Computed values

When Ir2VGa [I4/mmm] is calculated with r²SCAN, the mean atoms-in-molecules (AIM) basin volume for Ir is 18.0 Å^3, the mean atoms-in-molecules (AIM) basin volume for V is 8.8 Å^3 and the mean atoms-in-molecules (AIM) basin volume for Ga is 10.5 Å^3. When SnGeO3 [R-3] is calculated with r2SCAN+rVV10, the mean atoms-in-molecules (AIM) basin volume for Sn is 26.6 Å^3, the mean atoms-in-molecules (AIM) basin volume for Ge is 5.9 Å^3 and the mean atoms-in-molecules (AIM) basin volume for O is 13.3 Å^3. We ran r2SCAN+rVV10 on C8H8O2 [P21/c] and found that its mean atoms-in-molecules (AIM) basin volume for C is 9.8 Å^3, its mean atoms-in-molecules (AIM) basin volume for H is 5.9 Å^3 and its mean atoms-in-molecules (AIM) basin volume for O is 17.3 Å^3. We ran r2SCAN+rVV10 on Au2GeTe2 [P21/c] and found that its mean atoms-in-molecules (AIM) basin volume for Au is 26.1 Å^3, its mean atoms-in-molecules (AIM) basin volume for Ge is 20.6 Å^3 and its mean atoms-in-molecules (AIM) basin volume for Te is 35.3 Å^3. When AlIr4Ca2Si3 [P-4m2] is calculated with r²SCAN, the mean atoms-in-molecules (AIM) basin volume for Ca is 12.4 Å^3, the mean atoms-in-molecules (AIM) basin volume for Ir is 25.9 Å^3, the mean atoms-in-molecules (AIM) basin volume for Al is 5.9 Å^3 and the mean atoms-in-molecules (AIM) basin volume for Si is 11.6 Å^3. When TaCrCa2O6 [P21/m] is calculated with r2SCAN+U, the mean atoms-in-molecules (AIM) basin volume for Ca is 11.4 Å^3, the mean atoms-in-molecules (AIM) basin volume for Cr is 7.7 Å^3, the mean atoms-in-molecules (AIM) basin volume for Ta is 8.8 Å^3 and the mean atoms-in-molecules (AIM) basin volume for O is 12.7 Å^3. We ran r²SCAN on Hf2Ba5N6 [P-1] and found that its mean atoms-in-molecules (AIM) basin volume for Ba is 27.0 Å^3, its mean atoms-in-molecules (AIM) basin volume for Hf is 13.2 Å^3 and its mean atoms-in-molecules (AIM) basin volume for N is 19.8 Å^3. When Sr2Cu4Zn3Ga [P-4m2] is calculated with r²SCAN, the mean atoms-in-molecules (AIM) basin volume for Sr is 18.6 Å^3, the mean atoms-in-molecules (AIM) basin volume for Cu is 18.7 Å^3, the mean atoms-in-molecules (AIM) basin volume for Zn is 18.3 Å^3 and the mean atoms-in-molecules (AIM) basin volume for Ga is 19.9 Å^3. We ran r2SCAN+rVV10 on AuRbCs3 [Cmcm] and found that its mean atoms-in-molecules (AIM) basin volume for Cs is 72.1 Å^3, its mean atoms-in-molecules (AIM) basin volume for Rb is 118.1 Å^3 and its mean atoms-in-molecules (AIM) basin volume for Au is 59.0 Å^3. When Rh5Sc6Si [Cmmm] is calculated with r²SCAN, the mean atoms-in-molecules (AIM) basin volume for Sc is 10.2 Å^3, the mean atoms-in-molecules (AIM) basin volume for Rh is 23.4 Å^3 and the mean atoms-in-molecules (AIM) basin volume for Si is 22.9 Å^3. We ran r²SCAN on Pd6InGe [P4/mmm] and found that its mean atoms-in-molecules (AIM) basin volume for Pd is 15.8 Å^3, its mean atoms-in-molecules (AIM) basin volume for In is 14.6 Å^3 and its mean atoms-in-molecules (AIM) basin volume for Ge is 13.5 Å^3. We ran r²SCAN on AlCuSr [C2/m] and found that its mean atoms-in-molecules (AIM) basin volume for Sr is 21.4 Å^3, its mean atoms-in-molecules (AIM) basin volume for Cu is 26.4 Å^3 and its mean atoms-in-molecules (AIM) basin volume for Al is 25.3 Å^3. We ran r2SCAN+rVV10 on Cs4CdSb2Cl12 [R-3m] and found that its mean atoms-in-molecules (AIM) basin volume for Cs is 38.4 Å^3, its mean atoms-in-molecules (AIM) basin volume for Cd is 15.3 Å^3, its mean atoms-in-molecules (AIM) basin volume for Sb is 18.3 Å^3 and its mean atoms-in-molecules (AIM) basin volume for Cl is 32.5 Å^3. We ran r²SCAN on Al2ZnY2 [Immm] and found that its mean atoms-in-molecules (AIM) basin volume for Y is 18.6 Å^3, its mean atoms-in-molecules (AIM) basin volume for Zn is 26.6 Å^3 and its mean atoms-in-molecules (AIM) basin volume for Al is 23.7 Å^3. We ran r2SCAN+rVV10 on Fr2PoS2 [Cmc21] and found that its mean atoms-in-molecules (AIM) basin volume for Fr is 41.4 Å^3, its mean atoms-in-molecules (AIM) basin volume for Po is 35.9 Å^3 and its mean atoms-in-molecules (AIM) basin volume for S is 32.8 Å^3. When NiCa3P2 [Pnma] is calculated with r²SCAN, the mean atoms-in-molecules (AIM) basin volume for Ca is 14.6 Å^3, the mean atoms-in-molecules (AIM) basin volume for Ni is 18.6 Å^3 and the mean atoms-in-molecules (AIM) basin volume for P is 33.1 Å^3. When MgCeS3 [P21/m] is calculated with r²SCAN, the mean atoms-in-molecules (AIM) basin volume for Ce is 18.1 Å^3, the mean atoms-in-molecules (AIM) basin volume for Mg is 5.7 Å^3 and the mean atoms-in-molecules (AIM) basin volume for S is 27.6 Å^3. We ran r²SCAN on RhRuZrSc [F-43m] and found that its mean atoms-in-molecules (AIM) basin volume for Sc is 10.0 Å^3, its mean atoms-in-molecules (AIM) basin volume for Zr is 13.2 Å^3, its mean atoms-in-molecules (AIM) basin volume for Ru is 22.4 Å^3 and its mean atoms-in-molecules (AIM) basin volume for Rh is 22.1 Å^3. We ran r²SCAN on Ga4InCa5 [P4/mmm] and found that its mean atoms-in-molecules (AIM) basin volume for Ca is 15.0 Å^3, its mean atoms-in-molecules (AIM) basin volume for In is 39.3 Å^3 and its mean atoms-in-molecules (AIM) basin volume for Ga is 34.2 Å^3. We ran r²SCAN on SnPtNi2 [P4/mmm] and found that its mean atoms-in-molecules (AIM) basin volume for Ni is 11.4 Å^3, its mean atoms-in-molecules (AIM) basin volume for Pt is 18.3 Å^3 and its mean atoms-in-molecules (AIM) basin volume for Sn is 14.4 Å^3. When YRhZn2 [Cmcm] is calculated with r²SCAN, the mean atoms-in-molecules (AIM) basin volume for Y is 15.5 Å^3, the mean atoms-in-molecules (AIM) basin volume for Rh is 22.0 Å^3 and the mean atoms-in-molecules (AIM) basin volume for Zn is 16.8 Å^3. When FeMnB [Cmcm] is calculated with r²SCAN, the mean atoms-in-molecules (AIM) basin volume for Mn is 9.3 Å^3, the mean atoms-in-molecules (AIM) basin volume for Fe is 11.6 Å^3 and the mean atoms-in-molecules (AIM) basin volume for B is 7.6 Å^3. When Pt9NiFe2 [P4/mmm] is calculated with r²SCAN, the mean atoms-in-molecules (AIM) basin volume for Fe is 9.4 Å^3, the mean atoms-in-molecules (AIM) basin volume for Ni is 10.1 Å^3 and the mean atoms-in-molecules (AIM) basin volume for Pt is 16.2 Å^3. When Al2ZnCu5 [I41/amd] is calculated with r²SCAN, the mean atoms-in-molecules (AIM) basin volume for Cu is 14.3 Å^3, the mean atoms-in-molecules (AIM) basin volume for Zn is 12.2 Å^3 and the mean atoms-in-molecules (AIM) basin volume for Al is 7.6 Å^3.